Simulation summary

r2SCAN run on hexagonal Ni1 Sc5 Sn3 (P6₃/mcm) finished: unit-cell volume (18 atoms) = 387.5 Å³, volume per atom = 21.53 Å³
MACE-MPA-0 (machine-learned potential) run on tetragonal Fe4 Pd5 (I4/mmm) finished: unit cell volume (Z = 2) = 255.4 Å³